Computed values

compound & space group & method & result \\
\hline
CuW & P4/mmm, no. 123 & PBEsol & unit-cell volume 27.19 Å³; number of formula units Z 1 \\
SrCaScVO6 & I-4 & PBE & conventional cell volume 241.4 Å³; number of formula units Z 2 \\
Mn3P & I-4, no. 82 & SevenNet-0 (machine-learned potential) & volume of the unit cell 346.2 Å³; number of atoms in the cell 32 \\
SnPtCs & F-43m, no. 216 & r2SCAN & volume of the conventional unit cell (48 atoms) 1900 Å³ \\
AuAgS & Pbcm, no. 57 & r2SCAN+rVV10 & volume of the unit cell 261.0 Å³; number of formula units Z 4 \\
Cd5S2Se3 & Imm2, no. 44 & PET-MAD-S 1.6 (machine-learned potential) & unit cell volume 547.4 Å³; number of atoms in the cell 20; volume per atom 27.37 Å³ \\
Zn2CaPAs & P3m1, no. 156 & PBEsol & unit cell volume 97.31 Å³; number of atoms in the cell 5 \\
TaNbP2 & R-3m & PET-OMAD-S (machine-learned potential) & conventional cell volume (hexagonal axes) 190.2 Å³; number of atoms in the cell 12; volume per atom 15.85 Å³ \\
AuAgV4S8 & Cm, no. 8 & r2SCAN & cell volume V 535.3 Å³; number of formula units Z 2 \\
CuBiTe2 & P-3m1, no. 164 & r2SCAN+rVV10 & volume of the unit cell (8 atoms) 231.2 Å³; volume per atom 28.90 Å³ \\
HfZrTi2O8 & P1 & PBE & conventional cell volume 133.7 Å³; number of formula units Z 1 \\
SnSi3C2Ge2 & P3m1, no. 156 & LDA & unit-cell volume 133.4 Å³; number of formula units Z 1; volume per atom 16.67 Å³ \\
Pt3ZrSi2 & C2/m, no. 12 & r2SCAN & conventional cell volume (36 atoms) 578.2 Å³; volume per atom 16.06 Å³ \\
ScLu2YO6 & P1, no. 1 & r2SCAN & unit cell volume (20 atoms) 272.1 Å³ \\
Heusler Co2MnSi & Fm-3m & r2SCAN & unit cell volume (16 atoms) 174.1 Å³ \\
Cu3RuLa4 & Pmm2, no. 25 & r2SCAN & cell volume V 197.5 Å³; number of atoms in the cell 8 \\
SnGeO4 & I41/a, no. 88 & optB88-vdW & unit cell volume 264.7 Å³; number of formula units Z 4; volume per atom 11.03 Å³ \\
Na2InBi & Cmcm & PBEsol & cell volume V (16 atoms) 459.0 Å³ \\
Ge5Pb3C6 & Cm, no. 8 & r2SCAN & conventional cell volume (28 atoms) 479.8 Å³ \\
LaYO3 & R-3 & MACE-MPA-0 (machine-learned potential) & unit cell volume (hexagonal axes, Z = 6) 490.7 Å³ \\
Cu2La4Te3 & C2/m, no. 12 & r2SCAN & cell volume (Z = 2) 538.7 Å³ \\
BeCdSSe & P3m1, no. 156 & MACE-MPA-0 (machine-learned potential) & volume of the unit cell 85.87 Å³; number of formula units Z 1 \\
VIr & C2/m & SevenNet-0 (machine-learned potential) & unit-cell volume 55.81 Å³; number of formula units Z 2 \\
Sn2Zn3RhLa3 & P-62m, no. 189 & PBEsol & unit-cell volume 208.5 Å³; number of formula units Z 1 \\